DFT results

[r²SCAN+rVV10] AcCl3 (P63/m): unit cell volume = 228.6 Å³, number of formula units Z = 2
[r²SCAN+D3(BJ)] NbPtS3Se (P3m1): unit cell volume = 116.9 Å³, number of atoms in the cell = 6
[r²SCAN] Hf2Zr3Ni2 (C2/m): unit cell volume = 270.2 Å³, number of formula units Z = 2, volume per atom = 19.30 Å³
[PBE+U] orthorhombic iron ditelluride: unit cell volume = 164.2 Å³, number of formula units Z = 2
[r²SCAN] TiTaVSi6 (P2): unit cell volume = 123.0 Å³, number of atoms in the cell = 9, volume per atom = 13.67 Å³
[r²SCAN] MgZn4InAlO8 (P21/c): unit cell volume (Z = 4) = 690.6 Å³
[PBEsol] La3Pd4 (R-3): unit cell volume (hexagonal axes, 42 atoms) = 945.4 Å³
[HSE06+D3] Ag2BeSiTe4 (I-4): unit cell volume (16 atoms) = 424.3 Å³, volume per atom = 26.52 Å³
[r²SCAN+U+rVV10] Fe2OsBr8 (C2/m): unit cell volume = 641.5 Å³, number of atoms in the cell = 22
[rev-vdW-DF2] Hf2PtS2Te3Se (Cm): unit cell volume = 470.1 Å³, number of atoms in the cell = 18, volume per atom = 26.12 Å³
[r²SCAN] TaSn2 (Fddd): unit cell volume (Z = 16) = 1073 Å³
[PBE] Mn7Zn6Ge2 (Fd-3m): unit cell volume (120 atoms) = 1709 Å³, volume per atom = 14.24 Å³
[RPBE] TiWN (P3m1): unit cell volume (Z = 1) = 37.42 Å³
[r²SCAN] α-Mn-type Ti5Re24: unit cell volume (58 atoms) = 883.3 Å³
[HSE03] NbZr3CN3 (Pmm2): unit cell volume (Z = 1) = 93.99 Å³
[PBEsol] gallium monoxide (GaO) (Imm2): unit cell volume (Z = 4) = 122.8 Å³, volume per atom = 15.35 Å³
[PET-OMat-S (machine-learned potential)] yttrium bromide (YBr3) (Pm-3m): unit cell volume (Z = 1) = 174.2 Å³
[r²SCAN] LaMgNi10 (Pmmm): unit cell volume (12 atoms) = 158.9 Å³
[r²SCAN] Sr4HgSi (Pmc21): unit cell volume (12 atoms) = 427.7 Å³
[LDA] Si5GeSn4 (R3m): unit cell volume (hexagonal axes, 30 atoms) = 766.5 Å³, volume per atom = 25.55 Å³
[LDA] HZO (HfZrO4) (P-4m2): unit cell volume (6 atoms) = 64.26 Å³, volume per atom = 10.71 Å³
[AM05] BaGa4Ge3 (P4/mmm): unit cell volume = 170.5 Å³, number of atoms in the cell = 8, volume per atom = 21.32 Å³
[GFN1-xTB (tight binding)] Al2PAs (R3m): unit cell volume (hexagonal axes) = 257.4 Å³, number of atoms in the cell = 12
[PBE] Rb2BaBr4 (I-42d): unit cell volume = 1056 Å³, number of atoms in the cell = 28
[PET-MAD-S 1.6 (machine-learned potential)] Ga2BAs3 (P3m1): unit cell volume = 117.6 Å³, number of atoms in the cell = 6
[PBE] Li4CaMgSn2 (R-3m): unit cell volume (hexagonal axes) = 477.8 Å³, number of atoms in the cell = 24
[MS-B86bl] NbSi5C6 (P3m1): unit cell volume (Z = 1) = 133.2 Å³
[r²SCAN] scolecite (CaAl2Si3O10·3H2O): unit cell volume (Z = 4) = 1140 Å³
[PBEsol] La3Y3TaNbS14 (P1): unit cell volume = 496.2 Å³, number of formula units Z = 1, volume per atom = 22.55 Å³
[r²SCAN] LiMgBN2 (I-4m2): unit cell volume (10 atoms) = 125.7 Å³
[HSE06] Zn4SiAs4 (P-43m): unit cell volume = 187.4 Å³, number of atoms in the cell = 9
[PET-OMAD-S (machine-learned potential)] In2AlP3 (P-3m1): unit cell volume (Z = 1) = 112.9 Å³